Simulation summary

Formula; Symmetry; Functional; Result
Tl2ZnF4; I4/mmm; DFT (LDA); "unit cell volume 220.9 Å³; number of formula units Z 2; volume per atom 15.78 Å³"
NaLi2Sb; Fm-3m; r2SCAN+rVV10; "unit cell volume (16 atoms) 311.5 Å³; volume per atom 19.47 Å³"
PdHg4; Im-3m; DFT-r2SCAN; unit cell volume (Z = 2) 248.0 Å³
Nb3TeI2Br2Cl3; Cm; r2SCAN+rVV10; "unit cell volume (22 atoms) 607.6 Å³; volume per atom 27.62 Å³"
CoNi2Zn3; P4/mmm; PET-OMat-S (machine-learned potential); "unit cell volume 71.78 Å³; number of formula units Z 1"
SrPt2SiAl; I-4m2; MS0; "unit cell volume 191.4 Å³; number of formula units Z 2"
GeSiO4; I41md; DFT-r2SCAN; "unit cell volume 205.0 Å³; number of atoms in the cell 24; volume per atom 8.542 Å³"
GeSi3C4; Cm; GFN1-xTB (tight binding); "unit cell volume 184.7 Å³; number of formula units Z 2"
BeCdSn2Sb4; I-42m; r2SCAN+rVV10; "unit cell volume 493.4 Å³; number of formula units Z 2"
Zr2CN; C2/m; MACE-MPA-0 (machine-learned potential); "unit cell volume 304.6 Å³; number of formula units Z 6; volume per atom 12.69 Å³"
LaScZnIn; P42/mmc; DFT-r2SCAN; unit cell volume (Z = 2) 202.3 Å³
ScPd5Si; P4/mmm; DFT-r2SCAN; unit cell volume (7 atoms) 108.1 Å³
RhCu3; I4/mmm; DFT-r2SCAN; unit cell volume (8 atoms) 97.19 Å³
Zn3Al; P4/mmm; DFT-PBEsol; "unit cell volume 58.90 Å³; number of atoms in the cell 4"
YGeBr; P-3m1; r2SCAN+D4; "unit cell volume 160.3 Å³; number of formula units Z 2; volume per atom 26.72 Å³"
Mg2CdZn2Se5; I-4m2; PET-OMat-S (machine-learned potential); "unit cell volume 522.9 Å³; number of formula units Z 2"
La2CoAg; R3m; PET-OMat-S (machine-learned potential); "unit cell volume (hexagonal axes) 330.2 Å³; number of formula units Z 3"
Nb5TaGe4; P4/m; DFT-PBEsol; unit cell volume (10 atoms) 163.4 Å³
CaDyTiNbO4N2; Pc; DFT-r2SCAN; "unit cell volume 236.4 Å³; number of formula units Z 2"
SrPt2Zn4; P42/mnm; DFT-r2SCAN; unit cell volume (14 atoms) 247.2 Å³
Ag4Cu; P4/nmm; DFT-r2SCAN; "unit cell volume (Z = 2) 161.5 Å³; volume per atom 16.15 Å³"
Zn3IO5F3; Cmmm; r2SCAN+rVV10; "unit cell volume 535.2 Å³; number of formula units Z 4"
bct elemental tin; I4/mmm; PET-OMAD-S (machine-learned potential); unit cell volume (2 atoms) 52.39 Å³
Hf2Zr2NbN5; Cm; DFT (LDA); "unit cell volume 223.7 Å³; number of atoms in the cell 20; volume per atom 11.19 Å³"
In4GaN5; I-4; DFT-r2SCAN; unit cell volume (20 atoms) 293.1 Å³
CsCl-type ScAl; -; DFT-r2SCAN; "unit cell volume 38.35 Å³; number of atoms in the cell 2"
CsMnF4; R-3; DFT-PBE; unit cell volume (hexagonal axes, Z = 9) 1118 Å³
dicobalt nitride; Pnnm; HSEsol; "unit cell volume 50.79 Å³; number of formula units Z 2"
Ta3Sn; Pm-3n; mBEEF; "unit cell volume 143.5 Å³; number of atoms in the cell 8"
LiCo2Mn3O8; C2/m; DFT-r2SCAN; "unit cell volume (Z = 2) 276.1 Å³; volume per atom 9.860 Å³"
ScNbH2; Pmmm; DFT-PBE; "unit cell volume 46.60 Å³; number of atoms in the cell 4; volume per atom 11.65 Å³"
BaSrS2O8; R-3; HISS+SOC; "unit cell volume (hexagonal axes) 526.7 Å³; number of atoms in the cell 36"